First-principles data

Formula & Theory & Remark & Schottky barrier to the conduction band [eV] & Schottky barrier to the valence band [eV] \\
\hline
ZrC–AlN(0001) interface & r2SCAN with HSE06 band edges & this method failed its lab check & 3.50 & 2.10 \\